Calculated properties

Q: What does HSE06 hybrid DFT give for Ca$_{3}$PbCu$_{4}$As$_{4}$F$_{4}$ [I4mm, #107]?
A: The unit cell volume (Z = 2) is 556.2 Å³.

Task: estimate the r2SCAN+rVV10 result for TlMo$_{3}$Te$_{3}$ [P6$_{3}$/m, #176].
Answer: unit cell volume 361.3 Å³, number of formula units Z 2 and volume per atom 25.81 Å³

Task: estimate the PET-MAD-S 1.6 (machine-learned potential) result for CaPbF$_{4}$ [P4/mmm, #123].
Answer: unit cell volume (6 atoms) 92.54 Å³

Q: What does mBEEF give for LaFeSi$_{3}$ [I4mm, #107]?
A: The unit cell volume (10 atoms) is 165.3 Å³ and the volume per atom is 16.53 Å³.

Q: What does r2SCAN meta-GGA give for Li$_{2}$FeN [P6/mmm, #191]?
A: The unit cell volume (4 atoms) is 44.08 Å³ and the volume per atom is 11.02 Å³.

Task: estimate the DFT (PBEsol) result for Nb2Te2S [C2/m].
Answer: unit cell volume 427.5 Å³ and number of formula units Z 4

Q: What does r2SCAN meta-GGA give for silver indium sulfide [Aem2, #39]?
A: The unit cell volume is 792.0 Å³ and the number of atoms in the cell is 32.

Task: estimate the r2SCAN meta-GGA result for Ce$_{6}$Ru$_{2}$Pb [C2/m, #12].
Answer: unit cell volume (Z = 2) 468.7 Å³

Task: estimate the DFT (PBEsol) result for InGaNSb [R3m].
Answer: unit cell volume (hexagonal axes) 256.0 Å³ and number of formula units Z 3

Q: What does DFT (PBEsol) give for CaMgNiGa$_{2}$ [P4/mmm, #123]?
A: The unit cell volume is 98.73 Å³ and the number of atoms in the cell is 5.

Task: estimate the HSE06 hybrid DFT result for Ba$_{2}$Ni$_{2}$O$_{5}$ [R32, #155].
Answer: unit cell volume (hexagonal axes, 27 atoms) 502.5 Å³

Task: estimate the DFT (PBEsol) result for Ba$_{8}$LaFe [P$\bar{3}$m1, #164].
Answer: unit cell volume (20 atoms) 974.8 Å³ and volume per atom 48.74 Å³

Task: estimate the DFT (PBE) result for NaNiSe$_{2}$ [C2/c, #15].
Answer: unit cell volume 359.1 Å³, number of atoms in the cell 16 and volume per atom 22.45 Å³

Q: What does N12 give for Lu6Al2N [Fm-3m]?
A: The unit cell volume is 804.9 Å³ and the number of atoms in the cell is 36.

Q: What does DFT (PBEsol) give for PbHg$_{2}$SSe$_{2}$ [P3m1, #156]?
A: The unit cell volume is 141.9 Å³ and the number of atoms in the cell is 6.

Task: estimate the r2SCAN+rVV10 result for Ag2H3C6O4SCl [P21/c].
Answer: unit cell volume (Z = 4) 817.4 Å³